Calculated properties

r²SCAN predicts that K4Cu4SeS3 (Imm2) has a unit cell volume of 531.2 Å³ and a number of formula units Z of 2.
r²SCAN gives Na5Te (Pmmn) a unit cell volume (12 atoms) of 399.2 Å³ and a volume per atom of 33.27 Å³.
r²SCAN gives Sc6Ru5Ir (Immm) a unit cell volume (Z = 2) of 391.4 Å³.
r2SCAN+U gives NaCoIO6 (P312) a unit cell volume of 110.2 Å³, a number of atoms in the cell of 9 and a volume per atom of 12.24 Å³.
r2SCAN+rVV10 gives RbGaSbH (P3m1) a unit cell volume of 102.8 Å³, a number of formula units Z of 1 and a volume per atom of 25.71 Å³.
r²SCAN gives AgZrO3 (P21) a unit cell volume (80 atoms) of 1009 Å³ and a volume per atom of 12.61 Å³.
r2SCAN+U predicts that CoGe(BO3)2 (R-3) has a unit cell volume (hexagonal axes, Z = 3) of 262.5 Å³.
optB88-vdW gives SrTlO6I (P312) a unit cell volume (9 atoms) of 145.5 Å³.
PBEsol predicts that cubic Laves phase YNi2 has a unit cell volume of 353.2 Å³ and a number of formula units Z of 8.
PBE+D3(BJ) gives Sn2SSe2Te (P3m1) a unit cell volume of 155.2 Å³ and a number of atoms in the cell of 6.
r²SCAN predicts that MgSeO3·2H2O (P2_1/c) has a unit cell volume of 425.9 Å³ and a number of formula units Z of 4.
MACE-MPA-0 (machine-learned potential) gives V2FeCo5N2 (Fmmm) a unit cell volume of 415.4 Å³ and a number of formula units Z of 4.